Simulation summary

| Crystal | Symmetry | Functional | Result |
|---|---|---|---|
| Ta4CN3 | Pm-3m | r2SCAN | electric field gradient (EFG) Vzz at carbon nuclei 0.00 ×10²¹ V/m²; electric field gradient (EFG) Vzz at nitrogen nuclei 0.02 ×10²¹ V/m² |
| ZrSiTe–single-layer WSSe (Se side down) interface | - | r2SCAN+rVV10 | unrelaxed interfacial cleavage energy 0.290 J m-2; out-of-plane spacing between the 2D layer and the electrode 3.612 Å; WF of the contact 4.908 eV; ΔE_vac on adding the sheet 0.709 eV |